| crystal | space group | system | theory | net spin moment [μB/atom] |
|---|---|---|---|---|
| Pd5SeZn | P4/mmm | - | r²SCAN | 0.00 |
| CoInF7 | Imm2 | - | r²SCAN+U+rVV10 | 0.00 |
| Co2N2U | Cmcm | - | r²SCAN | 0.55 |
| Ni7Ag | Fm-3m | on the lattice of Cu7Ag | r²SCAN+rVV10 | 0.64 |
| Mg2MoO4 | P4_122 | - | r²SCAN+U | 0.00 |
| Mn3Si | P6_3/mmc | in the Mn3Ge lattice | SCAN+rVV10 | 1.35 |
| Mn3SnH | Pm-3m | - | r²SCAN | 0.00 |
| Cr9CoB6 | I4/m | - | r²SCAN | 0.00 |